First-principles data

According to PBEsol, LaScP2 in P4/mmm, no. 123 has a density of states within about 0.4 eV of the Fermi level of 0.186 states/eV per atom, a shear modulus (Hill average) of 50.97 GPa, a Young's modulus (Hill average) of 126.8 GPa, a highest zone-centre vibration of the computed cell of 324.1 cm⁻¹, an energy of mixing from LaP and ScP in the Fm-3m structure of 184.1 meV/atom and a Poisson's ratio (Hill average) of 0.244.
At the PBEsol level, BaMg2 in P63/mmc, no. 194 shows a density of states within about 0.4 eV of the Fermi level of 0.844 states/eV per atom, a shear modulus (Hill average) of 14.48 GPa, a Young's modulus (Hill average) of 35.95 GPa, an elastic constant C11 of 43.07 GPa, an elastic constant C12 of 14.72 GPa and an elastic constant C13 of 11.31 GPa.